SbS2 (C2/m), conduction-band electrons; HSE06 + SOC; Seebeck coefficient at 900 K (doping 1e+18 per cm³): -658 μV/K; Seebeck coefficient at 900 K (doping 1e+19 per cm³): -463 μV/K; Seebeck coefficient at 900 K (doping 1e+20 per cm³): -273 μV/K; Seebeck coefficient at 900 K (doping 1e+21 per cm³): -114 μV/K
B33 TiNi (Cmcm); r2SCAN; elastic constant (C44): 107 GPa; elastic constant (C55): 92.8 GPa; elastic constant (C66): 6.3 GPa
AlBa3P3 (P2_1/c); HSE06; computed band gap: 1.94 eV
Mg2HgZnS4 (I-42m), Sm on Hg's site, in the growth that favours it most; r2SCAN with HSE06 band edges; formation energy with Fermi level in mid gap: 1.03 eV
ScMoCo2SiAs (Pmn21); r2SCAN+rVV10; bulk modulus: 191 GPa
Nd2SiO4Se (Pbcm); r2SCAN; bulk over shear modulus: 1.88; longitudinal sound speed: 5.54 km/s; transverse sound speed: 3.09 km/s; mean sound speed: 3.44 km/s; Debye temperature: 411 K; minimum lattice thermal conductivity: 1.1 W/(m K)
CaCuSn (Imm2), neutral Sn vacancy, site 4d at 0 0.1 0.71, Sn-rich; r2SCAN; unrelaxed formation energy: 2.52 eV
AlSr2O3F (P4/nmm); r2SCAN; energy above hull: 17 meV/atom; cohesive energy: 5.80 eV/atom; density: 4.88 g/cm³